Compound	Symmetry	Functional	Result
NH4Be2(BO3)F2	No. 146	r2SCAN+rVV10	energy above the hull (EAH) 0.0 meV/atom; cohesive energy (E_coh) 5.05 eV/atom; volumetric mass density 2.06 g/cm3
Cs3Hf3Ge3TaO16	R3m	r2SCANh	calculated band gap Eg 5.39 eV